When V3As in Pm-3n, no. 223 (cell parameters taken from V3P) is calculated with r2SCAN+SOC (remark: doubtful: the average over energy may be far from the value at the Fermi level itself, and can even change the other way), the density of states N(E) averaged over approximately EF ± 0.2 eV is 0.490 states/eV per atom.
We ran r²SCAN on PdAuAgIn in I-4m2, no. 119 and found that its density of states N(E) averaged over approximately EF ± 0.2 eV is 0.354 states/eV per atom and its average vF is 10.35 10⁵ m/s.
When In3AlN2As2 in Pm, no. 6 is calculated with r²SCAN, the density of states N(E) averaged over approximately EF ± 0.2 eV is 0.051 states/eV per atom.
We ran HSE06 on the (11-20) face of Zr2TaSiC4 in P3m1, no. 156 (8.5-Å-thick slab) and found that its density of states N(E) averaged over approximately EF ± 0.2 eV is 0.219 states/eV per atom.
We ran r2SCAN+D3(BJ)+SOC on Hf4Zr in I4/m (on the lattice of Sc4Zr) and found that its density of states N(E) averaged over approximately EF ± 0.2 eV is 1.388 states/eV per atom.
We ran r²SCAN on TlCuO2 in P6_3/mmc, no. 194 (biaxially strained by +3% in the (0001) plane, cell otherwise fixed) (remark: doubtful: the average over energy may be far from the value at the Fermi level itself, and can even change the other way) and found that its density of states N(E) averaged over approximately EF ± 0.2 eV is 0.678 states/eV per atom.
We ran LAK on MgMoAu2 in P4/mmm (remark: doubtful) and found that its density of states N(E) averaged over approximately EF ± 0.2 eV is 0.489 states/eV per atom.
We ran PBEsol on the (010) surface of Zr2ZnAl in Amm2 (6.7 Å film) and found that its density of states N(E) averaged over approximately EF ± 0.2 eV is 1.005 states/eV per atom.